Computed values

Calculations on δ′-dititanium nitride in No. 141 with HSE12s (remark: without LO-TO splitting) yield an ω_max(Γ) of 664 1/cm.
With r2SCAN meta-GGA, we obtain for ordered Si₀.₄Ge₀.₆ in No. 12 (remark: without LO-TO splitting) an ω_max(Γ) of 484 1/cm.
Calculations on LaSc3S4 in Pm-3m (-0.75% biaxial strain in the (001) plane) with MACE-MPA-0 (machine-learned potential) (remark: without LO-TO splitting) yield an ω_max(Γ) of 356 1/cm.
With r²SCAN+rVV10, we obtain for K₂AgNbS₄ in No. 70 (remark: has imaginary modes; without LO-TO splitting) an ω_max(Γ) of 449 1/cm.